Computed values

r²SCAN gives antiperovskite Ce₃AlC a cerium phonon band centre of 91 cm-1, an aluminum phonon band centre of 166 cm-1 and a carbon phonon band centre of 305 cm-1.
r2SCAN+U+rVV10 gives Fe(AsF3)2(AsF6)2 [P21/c] an iron phonon band centre of 210 cm-1, an arsenic phonon band centre of 281 cm-1 and a fluorine phonon band centre of 337 cm-1.
r²SCAN gives NaZr2(PO4)3 [R-3c] a sodium phonon band centre of 130 cm-1, a zirconium phonon band centre of 234 cm-1, a phosphorus phonon band centre of 655 cm-1 and an oxygen phonon band centre of 499 cm-1.
r²SCAN gives rhombohedral Sr₃BiRhO₆ [No. 167] a strontium phonon band centre of 139 cm-1, a bismuth phonon band centre of 108 cm-1, a rhodium phonon band centre of 249 cm-1 and an oxygen phonon band centre of 355 cm-1.
r2SCAN+rVV10 gives monoclinic Rb₂SiS₃ [No. 12] a rubidium phonon band centre of 72 cm-1, a silicon phonon band centre of 388 cm-1 and a sulfur phonon band centre of 224 cm-1.
r²SCAN predicts that cubic Zr₆Co₂₃ [No. 225] has a zirconium phonon band centre of 150 cm-1 and a cobalt phonon band centre of 210 cm-1.
r2SCAN+rVV10 gives monoclinic Bi₂OF₄ [No. 15] a bismuth phonon band centre of 106 cm-1, an oxygen phonon band centre of 423 cm-1 and a fluorine phonon band centre of 243 cm-1.
r²SCAN predicts that Cu2FeInS4 [I-42m] has a copper phonon band centre of 120 cm-1, an iron phonon band centre of 193 cm-1, an indium phonon band centre of 120 cm-1 and a sulfur phonon band centre of 265 cm-1.
r²SCAN predicts that cubic Bi₄Ir₆O₁₉ [No. 197] has a first moment of the normalized phonon density of states of 338 cm-1, a Debye characteristic temperature from the first moment of the phonon spectrum of 648 K, a widest phononic band gap of 127 cm-1, a ZPVE of 62.8 meV/atom and a specific heat at constant volume at 298 K of 0.245 J/g·K.
r²SCAN gives orthorhombic Bi₂OS₂ [No. 36] a bismuth phonon band centre of 82 cm-1, an oxygen phonon band centre of 335 cm-1 and a sulfur phonon band centre of 196 cm-1.
r²SCAN predicts that trigonal BaCu₂SnS₄ (CBTS) [No. 152] has a barium phonon band centre of 86 cm-1, a copper phonon band centre of 106 cm-1, a tin phonon band centre of 143 cm-1 and a sulfur phonon band centre of 237 cm-1.
r²SCAN predicts that SrRh2B2 [Fddd] has a first moment of the normalized phonon density of states of 296 cm-1, a Debye characteristic temperature from the first moment of the phonon spectrum of 567 K, a widest phononic band gap of 72 cm-1, a ZPVE of 55.0 meV/atom and a specific heat at constant volume at 298 K of 0.325 J/g·K.
r2SCAN+rVV10 predicts that AgIn4SbSe8 [R3m] has a first moment of the normalized phonon density of states of 122 cm-1, a Debye characteristic temperature from the first moment of the phonon spectrum of 234 K, a widest phononic band gap of 0 cm-1, a ZPVE of 22.7 meV/atom and a specific heat at constant volume at 298 K of 0.255 J/g·K.
r2SCAN+rVV10 gives orthorhombic Sr₃Al₂P₄ [No. 58] a strontium phonon band centre of 119 cm-1, an aluminum phonon band centre of 281 cm-1 and a phosphorus phonon band centre of 251 cm-1.
r²SCAN gives MgF2 [Pbcn] a magnesium phonon band centre of 348 cm-1 and a fluorine phonon band centre of 316 cm-1.
r²SCAN gives rhombohedral Ni₃AuSi₆ [No. 166] a nickel phonon band centre of 242 cm-1, a gold phonon band centre of 78 cm-1 and a silicon phonon band centre of 308 cm-1.
r2SCAN+U predicts that Ga2CrVO6 [R3] has a gallium phonon band centre of 224 cm-1, a chromium phonon band centre of 326 cm-1, a vanadium phonon band centre of 305 cm-1 and an oxygen phonon band centre of 473 cm-1.
r²SCAN gives monoclinic PtIn [No. 12] a platinum phonon band centre of 93 cm-1 and an indium phonon band centre of 126 cm-1.
r²SCAN predicts that cubic BiIrTe [No. 198] has a bismuth phonon band centre of 114 cm-1, an iridium phonon band centre of 131 cm-1 and a tellurium phonon band centre of 151 cm-1.
r²SCAN gives monoclinic YCu₂F₆ [No. 12] an yttrium phonon band centre of 175 cm-1, a copper phonon band centre of 161 cm-1 and a fluorine phonon band centre of 258 cm-1.